Computed values

When orthorhombic Sc$_3$Ru$_2$Si$_3$ [Cmcm, no. 63] is calculated with r2SCAN, the zz component of the Ru electric-field-gradient tensor in its principal axis system is -4.77 ×10²¹ V/m², the Ru-site field-gradient asymmetry parameter is 0.52, the modulus of the ruthenium nuclear quadrupole coupling e²Qq/h is 53.0 MHz and the maximum ruthenium nuclear quadrupole resonance (NQR) frequency is 15.2 MHz.

We ran r2SCAN on the 237Np Mössbauer spectrum of monoclinic Li$_3$CeNp$_2$S$_6$ [C2/m, no. 12] and found that its Np isomer shift δ (vs. NpAl$_2$) is 20 mm/s.

We ran r²SCAN shifted to the HSE06 gap on FrLi(NH2)2 [P6222] and found that its zero-frequency electronic refractive index is 1.73, its electronic part of the relative permittivity (ε$_{el}$) is 2.99, its real refractive index (589 nm) is 1.76, its optical anisotropy Δn in the long-wavelength limit is 0.034, its birefringence at a wavelength of 589 nm is 0.050 and its V$_d$ is 26.

We ran PBEsol + SOC on TiTaC2 [R-3m] and found that its superconducting energy gap is 0.32 meV, its relative width of the superconducting gap distribution is 36 %, its λ$_L$ is 39 nm, its coherence length in the superconducting state is 320 nm, its phonon-enhanced Sommerfeld coefficient is 4.1 mJ/(K² mol of formula units) and its spin-summed density of states at the Fermi energy is 0.30 per eV per atom.

We ran r2SCAN on monoclinic MoPd$_6$Pt$_2$ [C2/m, no. 12] and found that its N(E$_F$) is 0.77 per eV per atom.

We ran r2SCAN on orthorhombic La$_2$MoN$_3$ [Immm, no. 71] and found that its ρλ product along the least favorable axis is 33.7 ×10⁻¹⁶ Ω m².

We ran r²SCAN+rVV10 with HSE06 band edges on Te vacancy in MoTe2 [P-6m2] (site 2g at 0 0 0.4, in the growth that favours it most) and found that its formation energy E$_f$ of the defect with charge 0 for a Fermi level at the top of the valence band is 2.50 eV, its formation energy E$_f$ of the defect with charge -1 for a Fermi level at the top of the valence band is 3.41 eV and its formation energy E$_f$ of the defect with charge -2 for a Fermi level at the top of the valence band is 4.60 eV.

We ran r²SCAN+rVV10 on TlCdTeCl [P3m1] and found that its electron mass m* in the basal (ab) plane is 0.16 m_e and its conduction-band effective mass along c is 1.6 m_e.

We ran r2SCAN on tetragonal SrPt$_2$Sn$_2$ [P4/nmm, no. 129] and found that its interband ε$_2$ at 3 eV is 5.3 and its interband ε$_2$ at 5 eV is 6.5.

When Ni on Y's site in β-Y2Si2O7 [C2/m] is calculated with r²SCAN with HSE06 band edges, the unpaired-electron count n$_{unp}$ at a net charge of +1 is 0.00, the unpaired-electron count n$_{unp}$ at a net charge of 0 is 3, the unpaired-electron count n$_{unp}$ at a net charge of -1 is 2, the unpaired-electron count n$_{unp}$ at a net charge of -2 is 1 and the unpaired-electron count n$_{unp}$ at a net charge of -3 is 0.00.

We ran r2SCAN on MoNi14Cu [P4/mmm] and found that its Fermi-level DOS projected onto Mo 4d orbitals (per eV per Mo atom) is 0.91, its Fermi-level DOS projected onto Ni 3d orbitals (per eV per Ni atom) is 1.09 and its Fermi-level DOS projected onto Cu 3d orbitals (per eV per Cu atom) is 0.27.

We ran r2SCAN on rhombohedral Na$_3$Tl$_3$CoO$_8$ [R$\bar{3}$m, no. 166] and found that its ⟨V$_{Bader}$⟩(Na) is 8.2 Å^3, its ⟨V$_{Bader}$⟩(Tl) is 16.7 Å^3, its ⟨V$_{Bader}$⟩(Co) is 6.9 Å^3 and its ⟨V$_{Bader}$⟩(O) is 14.5 Å^3.

When barium at the thallium position (Ba$_{Tl}$) in monoclinic Rb$_3$Tl$_2$I$_5$ [C2/m, no. 12] is calculated with DD-RSH-CAM, the transition level ε(1+/0) measured from the VBM is 4.68 eV and the transition level ε(1+/0) measured down from the CBM is 0.13 eV.

We ran r2SCAN on tetragonal Ag$_4$SnF$_{10}$ [I4/m, no. 87] and found that its on-site magnetic moment m_Ag is 0.34 μ_B.

We ran PET-MAD-S 1.6 (machine-learned potential) on phi-AgIn$_2$ and found that its wavenumber of the lowest-lying optical phonon at the Brillouin zone centre (negative if imaginary) is 40.12 cm^-1.

When La5GaBi2 [Pbam] is calculated with r²SCAN+rVV10, the modulus of the bismuth nuclear quadrupole coupling e²Qq/h is 85.1 MHz and the maximum bismuth nuclear quadrupole resonance (NQR) frequency is 14.1 MHz.